Simulation summary

Calculations on Co₂NiPtB₄ (space group Cm) with DFT-HSE06 yield a unit-cell volume of 134.4 Å³, a number of formula units Z of 2 and a volume per atom of 8.402 Å³.
With DFT-r2SCAN, we obtain for ScAlTa₂O₈ (space group Imm2) a unit-cell volume of 267.0 Å³ and a number of atoms in the cell of 24.
Calculations on Ir₄Sb₃AsTe₄ (space group P1) with DFT-r2SCAN yield a unit-cell volume (12 atoms) of 261.3 Å³ and a volume per atom of 21.77 Å³.
Calculations on AgSb2F12 (space group P-1) with BEEF-vdW yield a unit-cell volume (15 atoms) of 235.7 Å³ and a volume per atom of 15.71 Å³.
Calculations on ZrRh (space group Pm-3m) with PET-OMat-S (machine-learned potential) yield a unit-cell volume of 35.75 Å³, a number of atoms in the cell of 2 and a volume per atom of 17.88 Å³.
Calculations on Ag₇Sn (space group Fm-3m) with GFN1-xTB (tight binding) yield a unit-cell volume (32 atoms) of 583.5 Å³.
With DFT-r2SCAN, we obtain for Zr₃InB (space group Pm-3m) a unit-cell volume of 101.1 Å³, a number of formula units Z of 1 and a volume per atom of 20.21 Å³.
Calculations on 2H-copper gallium oxide with WC yield a unit-cell volume (8 atoms) of 88.18 Å³.